DFT results

dicalcium diborate in P21/c, #14; r2SCAN; E above hull 0.0 meV atom⁻¹; cohesive energy per atom 6.48 eV atom⁻¹; ρ_calc 2.79 g/cm³; vs measured: density 2.85 g/cm³
C16H10CdN4O4S2 in P-1, #2; r²SCAN+rVV10; E above hull 189 meV atom⁻¹; cohesive energy per atom 5.25 eV atom⁻¹; ρ_calc 2.05 g/cm³
AlO3Sn in P-31m, #162; r2SCAN; E above hull 122 meV atom⁻¹; cohesive energy per atom 5.45 eV atom⁻¹; ρ_calc 4.66 g/cm³; formation enthalpy with spin-orbit coupling -2.370 eV atom⁻¹
La2ZnPdO6 in R-3; r2SCAN; E above hull 9 meV atom⁻¹; cohesive energy per atom 5.46 eV atom⁻¹; ρ_calc 7.33 g/cm³